FeCo$_3$P$_4$ [Pm] by r²SCAN → elastic constant (C11) 395 GPa, elastic constant (C12) 155 GPa, elastic constant (C13) 105 GPa, elastic constant (C22) 320 GPa, elastic constant (C23) 148 GPa, elastic constant (C33) 369 GPa
Sr$_2$Pt$_2$Al$_3$ [C2/m] by r²SCAN → elastic constant (C44) 67.1 GPa, elastic constant (C55) 37.9 GPa, elastic constant (C66) 29.3 GPa, elastic constant (C15) -10.4 GPa, elastic constant (C25) -1.5 GPa, elastic constant (C35) 32.2 GPa
Ba$_2$Ni$_2$Al [C2/c] by r²SCAN → elastic constant (C44) 11.4 GPa, elastic constant (C55) 14.8 GPa, elastic constant (C66) 12.0 GPa, elastic constant (C25) 5.4 GPa, elastic constant (C35) -6.7 GPa
Ca2IrPtGe4 [Amm2] by r²SCAN → elastic constant (C44) 26.7 GPa, elastic constant (C55) 27.2 GPa, elastic constant (C66) 65.9 GPa
LaSc$_2$Cu$_4$Al [R$\bar{3}$m] by r²SCAN → elastic constant (C11) 116 GPa, elastic constant (C12) 46.5 GPa, elastic constant (C13) 58.9 GPa, elastic constant (C33) 85.7 GPa, elastic constant (C44) 24.8 GPa, elastic constant (C14) 2.0 GPa
Ca2AgF6 [P-1] by r²SCAN → elastic constant (C44) 28.6 GPa, elastic constant (C55) 44.2 GPa, elastic constant (C66) 26.0 GPa, elastic constant (C14) -4.4 GPa, elastic constant (C15) 1.2 GPa, elastic constant (C16) 7.0 GPa
Ba$_2$Au$_3$InBi$_4$ [P$\bar{4}$m2] by r2SCAN+rVV10 → elastic constant (C11) 66.4 GPa, elastic constant (C12) 52.8 GPa, elastic constant (C13) 49.6 GPa, elastic constant (C33) 70.8 GPa, elastic constant (C44) 17.8 GPa, elastic constant (C66) 13.4 GPa
Pd$_2$PtSe$_6$ [C2/m] by r2SCAN+rVV10 → elastic constant (C11) 28.3 GPa, elastic constant (C12) 15.2 GPa, elastic constant (C13) 18.5 GPa, elastic constant (C22) 124 GPa, elastic constant (C23) 44.7 GPa, elastic constant (C33) 116 GPa
K$_2$Zn(NH$_2$)$_4$ [P$\bar{1}$] by r²SCAN → elastic constant (C45) -4.3 GPa, elastic constant (C46) -1.5 GPa, elastic constant (C56) 0.5 GPa
BaSrHgSb2 [Cmc21] by r2SCAN+rVV10 → elastic constant (C44) 14.0 GPa, elastic constant (C55) 24.6 GPa, elastic constant (C66) 34.9 GPa
C8H12F6N4O6S2Zn [P-1] by r2SCAN+rVV10 → elastic constant (C45) 0.2 GPa, elastic constant (C46) -0.8 GPa, elastic constant (C56) -2.1 GPa
WO(SO$_4$)$_2$ [P2$_1$/c] by r2SCAN+rVV10 → elastic constant (C11) 24.4 GPa, elastic constant (C12) 8.2 GPa, elastic constant (C13) 16.4 GPa, elastic constant (C22) 28.5 GPa, elastic constant (C23) 13.6 GPa, elastic constant (C33) 38.0 GPa
HfNiGa$_2$ [Cmcm] by r²SCAN → elastic constant (C44) 72.6 GPa, elastic constant (C55) 129 GPa, elastic constant (C66) 65.3 GPa
K2Pb(SO4)2 [R-3m] by r²SCAN → elastic constant (C11) 81.1 GPa, elastic constant (C12) 39.7 GPa, elastic constant (C13) 27.9 GPa, elastic constant (C33) 78.4 GPa, elastic constant (C44) 23.9 GPa, elastic constant (C14) -5.4 GPa
double perovskite La$_2$CuIrO$_6$ [P$\bar{1}$] by r²SCAN → elastic constant (C11) 214 GPa, elastic constant (C12) 124 GPa, elastic constant (C13) 133 GPa, elastic constant (C22) 150 GPa, elastic constant (C23) 149 GPa, elastic constant (C33) 238 GPa
CuIrS$_2$ [C2/m] by r²SCAN → elastic constant (C11) 182 GPa, elastic constant (C12) 98.3 GPa, elastic constant (C13) 98.4 GPa, elastic constant (C22) 202 GPa, elastic constant (C23) 96.7 GPa, elastic constant (C33) 205 GPa